First-principles data

1. NbMo2ReS8 [P-6m2]: vdW-DF-cx magnetic moment 0.39 μB/formula unit
2. CsLi3Pt6 [P-62m]: PBE net magnetic moment per f.u. 0.00 μ_B
3. LaNdCuO4 [I4mm, #107]: PBEsol (remark: another spin order may be lower) magnetic moment 2.68 μB per formula unit
4. CaCuTiNbO6 [R3, #146]: HSE06 net magnetic moment 0.00 μB/formula unit
5. NiCoMnTe3 [P2_1/m, #11]: r²SCAN+rVV10 net magnetic moment 0.00 μB per formula unit
6. zavaritskite (BiOF) [P4/nmm]: r²SCAN+rVV10 total spin moment 0.00 μB/formula unit
7. LiFe3Rh4 [Im-3m]: r²SCAN magnetic moment 13.47 μB per formula unit
8. FePd [Pm-3m]: PW91 (remark: not the ground state) total spin moment 3.37 μB/formula unit
9. Sc5Mg4Al [P4/mmm, #123]: r²SCAN total magnetic moment 0.37 μB/formula unit
10. CrS [Pbcm]: PBE magnetic moment per formula unit 0.00 μB
11. MnFePdNi2Pt3 [Amm2, #38]: PBE (remark: another spin order may be lower) total magnetic moment 9.60 μB/formula unit
12. Co4Ga [P-1, #2]: r²SCAN (remark: the magnetic order is undecided) total magnetic moment 6.8 μB/formula unit
13. FeIr2Ni [P4/mmm, #123]: revPBE (remark: not the ground state) magnetic moment 3.43 μB/formula unit
14. TaNb5AlSn [Pmm2, #25]: r²SCAN net magnetic moment 0.00 μB per formula unit
15. PrAuBi2 [P4/nmm, #129]: r²SCAN+rVV10 (remark: 4f moments left out) net magnetic moment 0.00 μB/formula unit
16. KY2CuSe4 [Cmcm, #63]: r²SCAN+rVV10 total magnetic moment per formula unit 0.00 μB